DFT results

Calculations on a (10-10)-oriented surface of sodium titanium fluoride (Na2TiF6) (P321) (F-terminated, with F beneath) with r2SCAN meta-GGA yield a surface energy of 0.4 J/m2.
With r2SCAN meta-GGA, we obtain for anhydrite II (CaO4S) (at 600 K) a 90% quantile of the κL-weighted phonon frequency distribution of 214 cm-1.
Calculations on HfCoRhPt (Pmmm) with r2SCAN meta-GGA yield a Co-site Vzz of 3.62 ×10²¹ V/m² and an asymmetry parameter of the electric field gradient at Co of 0.29.
Calculations on the strontium zirconate/potassium tantalate interface, strained to CaZrO3 (001) with a dielectric-dependent hybrid+SOC yield a valence band offset ΔEv (positive if lower in the second layer) of -0.320 eV, a calculated Eg(first layer) of 5.867 eV and a calculated Eg(second layer) of 3.732 eV.
Calculations on Li4TiO4 (Cmcm) with r2SCAN meta-GGA yield an energy separation between the two highest valence bands of 0.00 eV.
With DD-RSH-CAM, we obtain for V_Se in BeCu2Se4Si (I-42m) a (0/−) defect level above the top of the valence band of 1.05 eV, a (0/−) defect level below the bottom of the conduction band of 1.05 eV, a (−/2−) defect level above the top of the valence band of 1.74 eV and a (−/2−) defect level below the bottom of the conduction band of 0.37 eV.
Calculations on yttrium aluminum selenide (YAlSe3) (Pm) (at 600 K) with r2SCAN+rVV10 yield a median group velocity of heat-carrying phonons along the direction of highest thermal conductivity of 1.4 km s⁻¹ and a median lifetime of phonons carrying heat along the best-conducting direction of 2.2 ps.
Calculations on Ga2GeS (I-42d) with HSE06 hybrid DFT yield a formation energy per atom of -0.4 eV per atom.
With HSE06 hybrid DFT, we obtain for cubic Cl3KMn (-1% biaxial strain in the (111) plane) a max. atomic spin moment ms of 4.566 Bohr magnetons, a strain energy Es of 0.953 meV/atom and an avg. in-plane stress (+ = tension) of -0.603 GPa. In experiments on unstrained Cl3KMn (α, Pnma), the ordered moment is 4.6 μB (for Mn).
With r2SCAN meta-GGA, we obtain for the La-Rh-Bi compound LaRhBi (P-62m) a reflection dip wavelength λ_dip of 720 nm and a R at the reflectance dip of 46 %.
Calculations on cerium titanium fluoride (CeTiF7) (P21) with r2SCAN+U yield a net magnetization of 0.1 μ_B/atom.
Calculations on ThCr2Si2-type As2LaPd2 with r2SCAN meta-GGA yield an elastic shear modulus of 40.9 GPa, a modulus of elasticity in tension of 109 GPa, a Poisson's ratio of 0.34, a D_calc of 8.51 g/cm³, a bulk modulus B of 112 GPa and a universal anisotropy index (5G_V/GR + KV/KR − 6) of 0.49.
Calculations on the V-Mo-Cr compound VMo14Cr (P4/mmm) with r2SCAN meta-GGA yield a V 3d PDOS per atom integrated over occupied states of 3.8, a band center ε_3d − EF of occupied V states of -1.97 eV, a Mo 4d PDOS per atom integrated over occupied states of 5.2, a band center ε_4d − EF of occupied Mo states of -2.89 eV, a Cr 3d PDOS per atom integrated over occupied states of 5.1 and a band center ε_3d − EF of occupied Cr states of -2.08 eV.
With a learned potential, we obtain for amorphous magnesium silicon oxynitride (Si/(Mg+Si) = 0.45, N/(N+O) = 0.22) a mass density ρm of 2.798 g/cm³, a number density of atoms of 83.863 atoms/nm³ and an average coordination number of the cations of 4.450.
With r2SCAN meta-GGA, we obtain for calcium iridium zinc germanide (CaIrZnGe2) (I-4m2) an unscreened Drude plasma energy of 4.31 eV, a minimum unscreened plasma energy over polarizations of 3.83 eV, a lowest plasmon frequency of 15.47 eV, a percentage of solar radiation absorbed by an opaque slab of 45 %, a light transmittance τv of a 10 nm layer of 35 % and a width of the hyperbolic region of 0.00 eV.
Calculations on the Mg-Pd compound MgPd4 (I4/m) with r2SCAN meta-GGA (remark: metallic, and in good metals electrons carry most of the heat) yield a Pugh ratio (K/G) of 2.90, a P-wave velocity VP of 4.73 km s⁻¹, a transverse speed of sound of 2.30 km s⁻¹, a mean acoustic wave velocity of 2.58 km s⁻¹, a T_Debye of 311 K and a lower limit of lattice thermal conductivity of 0.85 W m⁻¹ K⁻¹.